Computed values

According to r²SCAN, tetragonal LaPd5Au2 in I4/mmm, #139 has a field gradient Vzz (La) of 1.67 ×10²¹ V/m², a field gradient's asymmetry (La) of 0.00, a quadrupole coupling size (La) of 8.33 MHz and a highest NQR line (La) of 1.78 MHz. At the r²SCAN level, Zn4OS3 in P-43m shows a field gradient Vzz (Zn) of -1.02 ×10²¹ V/m², a field gradient's asymmetry (Zn) of 0.00, a quadrupole coupling size (Zn) of 3.02 MHz, a highest NQR line (Zn) of 0.907 MHz, a field gradient Vzz (O) of 0.00 ×10²¹ V/m² and a field gradient Vzz (S) of -5.42 ×10²¹ V/m².